CaNi2P2O8 [R-3], neutral Va_Ca, supercell size: 52 atoms / r²SCAN / total spin moment per cell: 2 μ_B / largest on-site spin moment: 1.788 μ_B
Fe69Co7P24 metallic glass (at.%) / r²SCAN (remark: a learned potential made the glass) / cv (harmonic, 100 K): 0.252 kJ/(kg K) / cv (harmonic, 150 K): 0.348 kJ/(kg K) / cv (harmonic, 200 K): 0.400 kJ/(kg K) / cv (harmonic, 250 K): 0.430 kJ/(kg K) / cv (harmonic, 300 K): 0.449 kJ/(kg K) / cv (harmonic, 400 K): 0.469 kJ/(kg K)